First-principles data

CaFeNiSi<sub>2</sub> (C2) by r2SCAN+rVV10 -> volume of the conventional unit cell 447.5 Å³, number of atoms in the cell 30